At the r²SCAN+rVV10 level, HfSnSe4 [C2/m] shows a volume of the unit cell of 312.2 Å³, a number of atoms in the cell of 12 and a volume per atom of 26.02 Å³.
At the r2SCAN level, La2Sc3RuSn2 [P4/mmm] shows a volume of the unit cell of 422.7 Å³ and a number of formula units Z of 2.
At the PET-OMat-S (machine-learned potential) level, Mo2Pd3 [I4/mmm] shows a volume of the unit cell of 152.4 Å³ and a number of atoms in the cell of 10.
According to PET-MAD-S 1.6+D3(BJ) (machine-learned potential), RbKMg6Cd2P6 [Fmm2] has a volume of the unit cell of 1509 Å³ and a number of formula units Z of 4.
According to MACE-MPA-0+D3(BJ) (machine-learned potential), Sn3GeSe8 [P-3m1] has a volume of the unit cell of 297.2 Å³ and a number of atoms in the cell of 12.
At the PBEsol level, Nb4MnRu [Pmmn] shows a volume of the unit cell of 187.3 Å³ and a number of atoms in the cell of 12.
According to LDA, spinel cadmium chromite [Fd-3m] has a volume of the unit cell (56 atoms) of 604.2 Å³ and a volume per atom of 10.79 Å³.
At the PBE0 level, Al5As3Bi2 [R3m] shows a volume of the unit cell (hexagonal axes, 30 atoms) of 787.4 Å³.